Simulation summary

NaLuPt6Ag2B2 (0001) (No. 191) by r2SCAN -> surface energy γ 1.15 J/m2
M'-ErTaO4 (11-1) by r2SCAN -> surface energy γ 1.02 J/m2
ZrNb5C6 (131) (No. 12) by r2SCAN -> surface energy γ 1.59 J/m2
BiNb3SbTe5 (Fmm2), (311) surface by r2SCAN+rVV10 (remark: may be polar) -> surface energy γ 1.09 J/m2
BiGaTeO6 (P312), (11-20) surface, ending in half a plane of O over half a plane of O and O by r2SCAN -> surface energy γ 1.17 J/m2
LaRhIn (11-20) (No. 189) by r2SCAN -> surface energy γ 1.07 J/m2
Tl5As (201) (No. 12) by r2SCAN -> surface energy γ 0.24 J/m2
OsIr2 (051) (No. 71) by r2SCAN -> surface energy γ 3.01 J/m2
ScInF6 (R-3), (11-20) surface by r2SCAN -> surface energy γ 0.84 J/m2
SrAg2In5 (Immm), (121) surface by r2SCAN -> surface energy γ 0.59 J/m2
VF2 (221) (No. 60) by r2SCAN -> surface energy γ 0.87 J/m2
MgZnSn2As4 (101) (No. 82) by r2SCAN+rVV10 -> surface energy γ 0.77 J/m2
CuAl2VN4 (101) (No. 121) by r2SCAN (remark: may be polar) -> surface energy γ 2.20 J/m2
Ni2AuSn2Sb2 (R-3m), (10-11) surface, 3.7 Å film by SG4 (remark: doubtful: it includes the strain energy of another functional's geometry) -> surface energy γ 0.69 J/m2
Mn3Pd7 (Cmmm), (010) surface by r2SCAN+rVV10 -> surface energy γ 2.08 J/m2
NbBr4 (31-1) (No. 12) by r2SCAN+rVV10 -> surface energy γ 0.21 J/m2
SD-Li2PO2N (100) by r2SCAN -> surface energy γ 0.58 J/m2
Sr4OF6 (100) (No. 137) by r2SCAN -> surface energy γ 0.65 J/m2
CaRu2GeC (001) (No. 63), terminated by half a plane of CaGe over Ru by r2SCAN -> surface energy γ 1.64 J/m2
Ba2Pt2Al (10-10) (No. 166), thickness t = 3.8 Å by SCAN+rVV10 (remark: doubtful: it includes the strain energy of another functional's geometry) -> surface energy γ 0.64 J/m2
La2Y3 (11-20) (No. 166), thickness t = 5.4 Å by r2SCAN -> surface energy γ 1.02 J/m2
InAlPSb (010) (No. 9), thickness t = 8.5 Å by HSE06 -> surface energy γ 0.61 J/m2
LaZnPO (102) (No. 129), terminated by ZnO over P by r2SCAN -> surface energy γ 0.72 J/m2
SrTi2O5 (001) (No. 65) by r2SCAN -> surface energy γ 0.92 J/m2